Calculated properties

Within r2SCAN meta-GGA, SrZnS2 (Pnma) is found to have a Zn quadrupolar coupling constant C_Q (absolute value) of 17.7 MHz and a highest Zn NQR frequency of 5.32 MHz.

Within WC, InScZnO4 (R3m) is found to have a computed electronic band gap of 1.83 eV.

The (001) surface of BaCdS2 (Pnma) (6.9 Å film) was studied in HSE06 hybrid DFT, where its surface ionization potential equals 6.61 eV.

Within r2SCAN meta-GGA, PrRh3B2 (P6/mmm) is found to have a ħω_p,a of 3.2 eV and a ħω_p,c of 7.3 eV.

Within AK13, Li2GeTe3 (Cc) is found to have a harmonic average of the effective mass of holes over crystal directions of 1.333 mₑ.

CrFe3Ni12 (P4/mmm) was studied in HSE06 hybrid DFT, where its computed electronic band gap equals 0.00 eV.

Within PBEsol with spin–orbit coupling, NbAu2 (P6/mmm) is found to have a ħω_ph at 50% of cumulative ρ(77 K) of 18 meV.

CaLa4Sn15 (P4/mmm) was studied in r2SCAN meta-GGA, where its ⟨V_Bader⟩(Ca) equals 14.4 Å3, its ⟨V_Bader⟩(La) equals 23.0 Å3 and its ⟨V_Bader⟩(Sn) equals 29.5 Å3.

Within r2SCAN meta-GGA, Mg2Ag3In (Cmmm) is found to have a silver 4d occupation number per atom of 9.8, an Ag 4d-band center vs. E_F (occupied states) of -5.51 eV, an indium 5s occupation number per atom of 1.4, an In 5s-band center vs. E_F (occupied states) of -5.96 eV, an indium 5p occupation number per atom of 2.9 and an In 5p-band center vs. E_F (occupied states) of -3.23 eV.

In4Se (I4/m) was studied in r2SCAN+rVV10, where its formation energy from the elements equals -0.15 eV per atom.

Within r2SCAN meta-GGA, Y5Co2B6 (R-3m) is found to have an interstitial electron count per f.u. of 0.90.

Within r2SCAN meta-GGA, L21 YAu2In is found to have a 300 K resistivity of 8-nm-wide square nanowires calculated with the r²SCAN functional of 32.9 μΩ·cm.

Within r2SCAN meta-GGA, CaGe2O5 (P-1) (remark: without LO-TO splitting) is found to have a highest-frequency Γ mode without LO–TO splitting of 875 cm⁻¹.

lead tetrachloride (C2/c) was studied in r2SCAN+rVV10, where its E above hull equals 109 meV/atom, its cohesive energy (E_coh) equals 2.52 eV per atom, its density ρ equals 3.93 g cm⁻³ and its SOC-corrected formation energy equals -0.818 eV per atom.

Within r2SCAN+U, Rb4U3NpO12 (I4/mmm) is found to have a net magnetization of 0.00 μB/atom.

ordered Mg0.2Cd0.8Se0.2Te0.8 (Imm2) was studied in PET-OMat-S (machine-learned potential), where its minimum optical phonon frequency ω_min at the Γ point (imaginary modes negative) equals 30.53 cm⁻¹.

the Sc2Fe3Si(10-10) surface (P63/mmc) was studied in r2SCAN meta-GGA, where its electron work function equals 3.69 eV.

Within r2SCAN+rVV10, F-43m CdSe(110) on Fm-3m PbS(110), fit 3 is found to have an interfacial work of separation of 0.845 J/m2, a shortest nearest-neighbor distance across the interface of 2.55 Å and an interface dipole barrier of 0.787 eV.

Within r2SCAN meta-GGA, Hf2N2Po (P-4m2) is found to have a volume of 19.9 A^3/atom.

Within r2SCAN meta-GGA, Ba2WO3F4 (Cc) is found to have a maximum Pockels coefficient r_max of 8.53 pm/V, a maximum n³r of 49.7 pm/V and a largest n³r divided by the dielectric constant along the field of 2.59 pm/V.

Mn9TiO20 (C2/m) was studied in r2SCAN+U, where its width of the fully spin-polarized energy window below the VBM equals 0.19 eV and its E_CBM(opposite spin) − E_CBM equals 0.11 eV.

Within DFT-LDA, α-lead(II) oxide (P4/nmm) (under uniaxial strain of -0.8% in the [100] direction) is found to have a minimum optical phonon frequency ω_min at the Γ point (imaginary modes negative) of 90.79 cm⁻¹.

Within HSE06 with spin–orbit coupling, Rb2PtTe2 (Immm) is found to have an intrinsic carrier density at 900 K of 1.4e+16 cm⁻³.

Within r2SCAN+rVV10, the Pnma YScO3(100)/P42/mnm RuO2(100) interface (remark: an idealized interface; this method failed its lab check) is found to have an inverse interface capacitance 1/C_i (ions frozen) of 0.8 m²/F and an added EOT (electronic response only) of 0.3 Å.

Er5Tl3 (I4/mcm) was studied in r2SCAN meta-GGA, where its interstitial electron count per f.u. equals 0.16.

Ti3Sb (Pm-3n) was studied in r2SCAN meta-GGA, where its square root of the per-axis mean-square displacement (MSD) of Ti at 298 K equals 0.075 Å and its square root of the per-axis mean-square displacement (MSD) of Sb at 298 K equals 0.072 Å.

Within PBEsol+DMFT, Sc2MoAl2Ga (C2/m) (+5.4% shear strain between [010] and [100]) is found to have a computed electronic band gap of 0.00 eV.

Within r2SCAN meta-GGA, Zr3NiRhAuAl3 (P-6) is found to have a D(E_F) of 0.26 per eV per atom.

yttrium oxyorthogermanate (P21/c) (at a temperature of 600 K) was studied in r2SCAN meta-GGA, where its frequency at 50% cumulative lattice thermal conductivity equals 60 cm⁻¹ and its frequency at 90% cumulative lattice thermal conductivity equals 184 cm⁻¹.

SiAsSe3 (R-3) was studied in HSE06 with spin–orbit coupling, where its undoped thermopower at 900 K with ∇T along a equals -293 uV/K and its undoped thermopower at 900 K with ∇T along c equals 436 uV/K.

Sc3HfC2Se2 (P3m1) was studied in r2SCAN meta-GGA, where its reflectance at 450 nm equals 37 %, its reflectance at 550 nm equals 42 %, its reflectance at 633 nm equals 39 % and its reflectance at 650 nm equals 38 %.

Within r2SCAN meta-GGA, TmRu2 (P63/mmc) is found to have a nearest-neighbour Ru–Ru distance of 2.52 Å and a nearest-neighbour Tm–Ru distance of 3.05 Å.